[DFT-r2SCAN] Y2B3C (#44): unit cell volume = 136.2 Å³, number of formula units Z = 2
[r2SCAN+D3(BJ)-ATM] LiBiTi2O6 (P4mm): unit cell volume = 124.8 Å³, number of atoms in the cell = 10
[DFT-r2SCAN] Rh7SnBi2Te2 (#12): unit cell volume (24 atoms) = 476.2 Å³
[DFT-r2SCAN] Hf4Te3Se (#5): unit cell volume = 360.2 Å³, number of atoms in the cell = 16
[MACE-MPA-0 (machine-learned potential)] AlB2-type TaB2 (P6/mmm): unit cell volume = 27.66 Å³, number of atoms in the cell = 3
[DFT-HSE06] LaP2 (Fm-3m): unit cell volume = 313.6 Å³, number of atoms in the cell = 12
[r2SCANh] CdZn4SeTe4 (#160): unit cell volume (hexagonal axes) = 856.8 Å³, number of atoms in the cell = 30
[DFT-PBEsol] Ti3Sn2N5 (#12): unit cell volume = 237.8 Å³, number of formula units Z = 2, volume per atom = 11.89 Å³
[rev-vdW-DF2] MoSeTe (#186): unit cell volume (6 atoms) = 142.5 Å³
[DFT-r2SCAN] PtCu2Zn3 (#123): unit cell volume (6 atoms) = 78.21 Å³
[DFT-r2SCAN] rock-salt LuBi (#225): unit cell volume (8 atoms) = 238.6 Å³, volume per atom = 29.82 Å³
[r2SCAN+U] BaCrF5 (C2/c): unit cell volume = 489.2 Å³, number of formula units Z = 4